Calculated properties

Crystal & Symmetry & System & Method & Result \\
\hline
(110)-oriented tetragonal Mn$_{3}$CoPd$_{2}$ surface & P4/mmm & - & r2SCAN & work function Φ 4.34 eV \\
monoclinic ordered CdAs$_{0.5}$P$_{0.5}$ & P2$_{1}$/c & temperature: 900, bands: hse06, carriers: electrons, doping: 19 & AMSET without the carriers' screening of phonons (r²SCAN's bands fitted to HSE06's, with spin-orbit coupling) & electron mobility at 900 K (AMSET) 47 cm²/Vs; electron drift mobility along the second-best axis at T = 900 K from AMSET 51 cm²/Vs; fraction of electron scattering due to polar phonons in the pure crystal at 900 K 93 %; intrinsic electron–polar-phonon scattering rate at 900 K 103.3 per ps; electron mobility at n = 10¹⁹ cm⁻³ and 900 K (AMSET) 44 cm²/Vs; n-type electrical conductivity from AMSET at a carrier density of 10¹⁹ cm⁻³ and T = 900 K 71 S/cm \\
Sr$_{2}$ZnN$_{2}$(110) [I4/mmm]/InSe(0001) [P6$_{3}$/mmc] heterojunction & - & - & r²SCAN+rVV10 with HSE06 band edges & valence-band offset (Sr$_{2}$ZnN$_{2}$ minus InSe) 1.00 eV; conduction-band offset (Sr$_{2}$ZnN$_{2}$ minus InSe) 1.50 eV \\
Bi3Ni2TaO9 & P3c1 & - & r²SCAN+U & E$_{f}$ -1.75 eV atom⁻¹ \\
B2 MgY & - & - & WC & density of states within about 0.4 eV of the Fermi energy 1.060 states/eV per atom \\
4H-SiC & - & Ru$_{\mathrm{C}}$ center, 2a site (0, 0, 0.19), most favorable growth conditions for the defect & r²SCAN with HSE06 band edges & charge-state +4 formation energy (E$_{F}$ at the VB maximum) 5.24 eV; charge-state +2 formation energy (E$_{F}$ at the VB maximum) 4.49 eV; charge-state +1 formation energy (E$_{F}$ at the VB maximum) 5.23 eV; charge-state 0 formation energy (E$_{F}$ at the VB maximum) 6.08 eV; charge-state -1 formation energy (E$_{F}$ at the VB maximum) 9.03 eV; charge-state -2 formation energy (E$_{F}$ at the VB maximum) 12.09 eV \\
γ-TiH & P4$_{2}$/mmc & - & r2SCAN & average Ti vibrational frequency ω$_{av}$ 212 cm-1; average H vibrational frequency ω$_{av}$ 1332 cm-1 \\
tetragonal RaSrCl$_{4}$ & P4/mmm & - & r²SCAN+rVV10 & E$_{f}$ -2.92 eV atom⁻¹ \\